Calculated properties

Calculations on orthorhombic CsKSb (space group Pnma) (temperature: 300) with Boltzmann equation in r2SCAN+rVV10 yield a r²SCAN+rVV10 κl,avg at room temperature of 0.35 W/m-K, a 300 K lattice thermal conductivity (LTC) in the lowest-κ direction from r2SCAN Boltzmann transport calculations of 0.34 W/m-K, a κph anisotropy ratio (max/min, 300 K, r2SCAN-BTE) of 1.10, an average frequency-normalised phonon linewidth at room temperature (Boltzmann transport, r2SCAN) of 5.84 % and a proportion of κL due to wave-like phonon tunnelling at room temperature (Boltzmann equation, r2SCAN) of 34.61 %.